Computed values

HfMgBi2O6 (No. 14) by r²SCAN -> volume 12.9 Å³/atom
TiLi2TeO6 (No. 163) by r²SCAN -> volume 11.0 Å³/atom